Simulation summary

Experiment gives Cu2HgSnTe4 (I-42m) a = 6.162 Å (tetragonal) and a density of 6.76 g/cm³ (stannite, 300 K, X-ray). Within r2SCAN meta-GGA, Cu2HgSnTe4 [I-42m] is found to have a cell parameter a of 6.260 Å, a c lattice constant of 12.37 Å, a ρ_calc of 6.558 g/cc, a mean NN distance of 2.644 Å, a minimum first-shell distance around Cu of 2.582 Å and a maximum distance from Cu to its first-shell neighbors of 2.582 Å.

LaBiO2Br2 [P4mm] was studied in r2SCAN+rVV10, where its electron band mass equals 0.30 m₀.

Within HSE06 hybrid DFT, ordered Cu2Hg0.6Zn0.4SnS4(001) surface [C2] (terminated by half a layer of Hg over S, Cu, S, Sn and S, from the bulk band edges) is found to have a surface ionization energy of 5.50 eV.

Measurements on WS2 (tungstenite, hexagonal, P63/mmc) find a density of 7.5 g/cm³ (283 K). Within vdW-DF3-opt2, WS2 [P-62c] is found to have a ρ_calc of 7.36 g/cc and a ΔE vs. competing phases of 14 meV per atom.

Electrons in ordered Hg0.5Cd0.5Te [Cm] was studied in HSE06 with spin–orbit coupling, where its S (600 K, doping 1e+18 cm⁻³) equals -216 uV/K and its S (600 K, doping 1e+19 cm⁻³) equals -83 uV/K.

Within a dielectric-dependent hybrid with spin–orbit coupling, β-Al1.5Ga0.5O3/β-AlIn0.25Ga0.75O3 on β-AlIn0.25Ga0.75O3(010) (remark: this method failed a lab check: barrier for holes) is found to have a valence band discontinuity ΔE_v (positive if higher in β-Al1.5Ga0.5O3) of -0.065 eV.

Within r2SCAN meta-GGA, RbZn(HSeO3)2Cl [P2/c] (300 K) is found to have a median group velocity v_g of the heat carriers in the direction of maximum thermal conductivity of 1.5 km/s and a median τ of heat-carrying phonons along the κ_max direction of 5.2 ps.

ordered Sn0.5Ge0.5Se0.125S0.125Te0.75 [P-1] ((001) biaxial strain, ε = -1.2%) was studied in GGA-PBEsol, where its V/N equals 26.5 A^3/atom.

Ti2N2O [I4/mmm] (on the lattice of Zr2N2O) was studied in GGA-PBEsol, where its wavenumber of the lowest-lying optical phonon at the Brillouin zone centre (negative if imaginary) equals -191.2 1/cm.

The (Mg_Hf–La_Zr) defect complex in ordered Hf0.5Zr0.5O2 [Pc] (ordered alloy phase) was studied in HSE06 hybrid DFT (remark: the host may rearrange around La_Zr–Mg_Hf(+2); the host may rearrange around La_Zr(+2); the host may rearrange around Mg_Hf(+1); a lower state of Mg_Hf(+1) may be missing), where its binding energy of the complex for Fermi level at the host's own trapped hole's level (> 0 is attractive) equals 1.05 eV.

VNi6In [P4/mmm] was studied in r2SCAN meta-GGA (remark: metallic, and in good metals electrons carry most of the heat), where its bulk/shear modulus ratio equals 2.10, its longitudinal sound velocity equals 6.01 km/s, its transverse elastic wave velocity v_t equals 3.25 km/s, its average sound velocity equals 3.62 km/s, its θ_D equals 475 K and its minimum lattice thermal conductivity κ_min equals 1.4 W m-1 K-1.

Within r2SCAN meta-GGA, Cd4Be3Si3O12Te [P-43n] is found to have a V/N of 13.8 A^3/atom.